Computed values

Task: estimate the LDA result for a neutral Ti vacancy in TiN [P63/mmc] (48-atom cell).
Answer: near-Fermi-level density of states (DOS, window half-width ≈ 0.4 eV) 0.358 states/eV per atom

Task: estimate the GGA-PBE result for RuIr3 [Pm-3m].
Answer: near-Fermi-level density of states (DOS, window half-width ≈ 0.4 eV) 0.979 states/eV per atom and ΔH_mix from the Fm-3m end members Ir and Ru -59.24 meV per atom

Task: estimate the LDA result for TaW [No. 123] (3 + 3 superlattice).
Answer: near-Fermi-level density of states (DOS, window half-width ≈ 0.4 eV) 0.625 states/eV per atom

Q: What does GGA-PBEsol give for HfScB4 [Pmmm]?
A: The near-Fermi-level density of states (DOS, window half-width ≈ 0.4 eV) is 0.197 states/eV per atom, the G_Hill is 234.2 GPa, the aggregate Young's modulus Y (VRH) is 526.2 GPa, the maximum phonon frequency at Γ (simulation cell) is 827.3 cm^-1, the mixing energy relative to HfB2 and ScB2 in the P6/mmm structure is -16.99 meV per atom and the ν_VRH is 0.124.